At the r2SCAN meta-GGA level, tetragonal TaHfGe (P4/nmm, #129) shows a ΔEf of -0.62 eV atom⁻¹. At the DFT (PBEsol) level, monoclinic TaSbO5 (C2/m, #12) (remark: doubtful: it includes the strain energy of another functional's geometry) shows a ΔEf of -2.06 eV atom⁻¹. At the r2SCAN meta-GGA level, tetragonal RhNiCo2 (I-4, #82) shows a ΔEf of 0.02 eV atom⁻¹. According to r2SCAN meta-GGA, B19 IrW has a ΔEf of -0.30 eV atom⁻¹. According to PET-MAD-S 1.6 (machine-learned potential), cubic Au3AgMg4 (Im-3m, #229) has a ΔEf of -0.52 eV atom⁻¹. According to DFT (PBEsol), orthorhombic TiHf2O6 (Immm, #71) has a ΔEf of -3.26 eV atom⁻¹. According to r2SCAN meta-GGA, Ti2Si2O7 (C2/m) (no spin) has a ΔEf of -3.01 eV atom⁻¹. According to r2SCAN meta-GGA, tetragonal BeU2C2 (I4/mmm, #139) has a ΔEf of -0.26 eV atom⁻¹. At the DFT (PBE) level, rhombohedral FeMnNaH7 (R3m, #160) shows a ΔEf of 0.05 eV atom⁻¹. At the DFT-LDA level, trigonal ZnC2 (P-3m1, #164) shows a ΔEf of 0.03 eV atom⁻¹. At the r²SCAN+rVV10 level, monoclinic NbRbO2Cl2 (P21/m, #11) shows a ΔEf of -2.42 eV atom⁻¹. At the r2SCAN meta-GGA level, cubic NiMg3O4 (Pm-3m, #221) shows a ΔEf of -2.54 eV atom⁻¹. At the r2SCAN meta-GGA level, rhombohedral In3O6B (R3, #146) shows a ΔEf of -1.80 eV atom⁻¹. According to DFT (PBEsol), rhombohedral SnPtO2 (R-3m, #166) has a ΔEf of -0.67 eV atom⁻¹. At the r²SCAN+rVV10 level, cubic InThLa6 (Fm-3m, #225) shows a ΔEf of -0.14 eV atom⁻¹. At the r²SCAN+rVV10 level, trigonal InSb3Te2 (P-3m1, #164) shows a ΔEf of -0.11 eV atom⁻¹.